BaHfK3Nb6O21Rb3 (P1, #1) | DFT-r2SCAN | unit cell volume: 471.8 Å³ | number of formula units Z: 1
manganese thiogallate (P-3m1, #164) | r2SCAN+rVV10 (remark: not the ground state) | volume of the conventional unit cell: 144.0 Å³ | number of atoms in the cell: 7
GaLa2MnO6 (C2/m, #12) | DFT-r2SCAN | cell volume V: 240.6 Å³ | number of atoms in the cell: 20 | volume per atom: 12.03 Å³
SrNiSi3 (I4mm) | DFT-r2SCAN | volume of the conventional unit cell: 170.2 Å³ | number of atoms in the cell: 10 | volume per atom: 17.02 Å³
NiSn (P63/mmc, #194) | BEEF-vdW | conventional cell volume: 71.64 Å³ | number of atoms in the cell: 4
CuGe2Na3Sn2 (Pmmn, #59) | DFT-HSE06 | unit cell volume (16 atoms): 410.9 Å³
GaNaS2 (I-42d, #122) | DFT-r2SCAN | unit-cell volume (Z = 4): 364.0 Å³ | volume per atom: 22.75 Å³
In3GaO6 (R3) | DFT (LDA) | unit cell volume (hexagonal axes): 350.3 Å³ | number of formula units Z: 3